First-principles data

Rb3Pm2TmTe6 (C2/m, No. 12); r2SCAN+rVV10; volume of the conventional unit cell 900.5 Å³; number of atoms in the cell 24
NaBiW2O8 (I-4); PBEsol; volume of the conventional unit cell 315.1 Å³; number of formula units Z 2